DFT results

With r²SCAN with spin–orbit coupling, we obtain for AuInO₂ (R3̄m) (remark: The undoped crystal's own electrons and holes change the coefficient by 10 μV/K or more up to 10¹⁸ per cm³ at 300 K, up to 10²⁰ at 600 K and up to 10²⁰ at 900 K, and the second set's often at heavier doping and lower temperature too. Those values hang on the gap, and on giving electrons and holes the same relaxation time. r2SCAN usually makes a gap too narrow. HSE06 gives these bands a gap of 0.95 eV) an a-axis Seebeck coefficient αa (undoped, T = 300 K) of 126 μV/K, an a-axis Seebeck coefficient αa (undoped, T = 600 K) of 87 μV/K, an a-axis Seebeck coefficient αa (undoped, T = 900 K) of 68 μV/K, a Seebeck coefficient along c at zero doping and T = 300 K of -285 μV/K, a Seebeck coefficient along c at zero doping and T = 600 K of -196 μV/K and a Seebeck coefficient along c at zero doping and T = 900 K of -171 μV/K.
Calculations on CdSnBe₂Te₄ (C2) with HSE06 (remark: doubtful: it includes the strain energy of another functional's geometry) yield a formation energy of -0.31 eV per atom.
Calculations on ZrVAg (P4/nmm) with MS2 yield a calculated bandgap energy of 0.00 eV.
With PBEsol, we obtain for WRh (Pmma) a wavenumber of the lowest-lying optical phonon at the Brillouin zone centre (negative if imaginary) of 90.38 1/cm.
Calculations on MAX-phase Ti₂GaN(101̄0)/hexagonal AgCoO₂(101̄2) with r²SCAN+rVV10 with HSE06 band edges (remark: this method failed a lab check: a barrier's change between two metals on one substrate) yield an n-type Schottky barrier height of 1.33 eV and a p-type Schottky barrier height of 1.46 eV.
With r2SCAN, we obtain for Ba₄LaIr₃O₁₂ (C2/m) a mean net atomic charge of Ba from Bader analysis of 1.62 e, a mean net atomic charge of La from Bader analysis of 2.08 e, a mean net atomic charge of Ir from Bader analysis of 1.75 e and a mean net atomic charge of O from Bader analysis of -1.15 e.
With r2SCAN, we obtain for PtSnO₄ (Cmmm) a Pugh's ductility index (B/G) of 3.04, a speed of longitudinal sound waves of 5.99 km/s, a transverse speed of sound of 2.87 km/s, an average acoustic velocity of 3.22 km/s, a θD of 425 K and an amorphous limit of the lattice thermal conductivity of 1.3 W m-1 K-1.
With r²SCAN+rVV10, we obtain for the cubic SrTe(100)/trigonal SrMg₂N₂(0001) interface a W_sep of 0.49 J m⁻², a minimum atom–atom distance between film and substrate of 2.69 Å and an interface dipole of 0.20 eV.
Calculations on Fe₅Ga (C2/m) (+2.4% [010] uniaxial strain) with r2SCAN yield an a of 8.478 Å, a lattice constant b of 4.174 Å, a cell length c of 5.003 Å, a density ρ of 7.979 g/cm³, a ⟨dNN⟩ of 2.461 Å and a smallest first-neighbour distance of iron of 2.450 Å.
Calculations on Ag₂HgSnS₃Se (Cm) (+2% [010] uniaxial strain) with r2SCAN yield an energy difference ΔE with respect to the unstrained lattice of 1.280 meV/atom and a uniaxial stress (tension positive) of 0.805 GPa.
Calculations on Ca3FeN3 (Cmcm) with r2SCAN yield a C44 of 53.7 GPa, a C55 of 35.6 GPa and a C66 of 37.1 GPa.
Calculations on Rh(111) deposited on V-ended aluminium diboride-type VB₂(0001) with r²SCAN+rVV10 yield an interface distance d_int of 2.09 Å.